Computed values

Task: estimate the r²SCAN+rVV10 result for 1L-MoSe2 in contact with Pb(110).
Answer: unrelaxed work of separation 0.450 J/m², spacing 3.007 Å, work function of the contact 3.765 eV and change of vacuum level on adding the sheet 0.538 eV

Q: What does HSE06 give for Bi2AuO5 (P4/ncc)?
A: The theoretical band gap with spin-orbit coupling is 0.00 eV.